First-principles data

## Li$_2$GeO$_3$ (space group Cmc2$_1$, no. 36), at a temperature of 300 K
DFT-r2SCAN results
lattice thermal conductivity: 13 W/(m K)
isotopically pure lattice thermal conductivity: 13 W/(m K)
lattice thermal conductivity in 100 nm grains: 7.9 W/(m K)
lattice thermal diffusivity: 4.7 mm²/s
isochoric heat capacity: 2.78 MJ/(m³ K)
heat capacity weighted anharmonic linewidth percent of frequency: 1.4

## AgCu4Ta3O12 (space group P-1)
r²SCAN+U results
net magnetic moment: 0.0 μB per atom